Computed values

## Cs3Eu2Cl9 in P-3m1, (0001) surface
r2SCAN+rVV10 results
surface energy: 0.14 J/m2

## tetragonal Zr4N5 in #87, (100) facet, 14.4 Å thick layer
MACE-MPA-0 (machine-learned potential) results
surface energy: 1.59 J/m2

## cubic MgSc2O4 in #227, (100) facet
r2SCAN meta-GGA results
remark: may be polar
surface energy: 1.98 J/m2

## monoclinic MnFe3Al in #14, (010) facet, another termination
r2SCAN meta-GGA results
surface energy: 2.12 J/m2